Calculated properties

Within SevenNet-0 (machine-learned potential), PdTe2 (space group P-3m1) is found to have a volume of the unit cell (3 atoms) of 76.92 Å³ and a volume per atom of 25.64 Å³.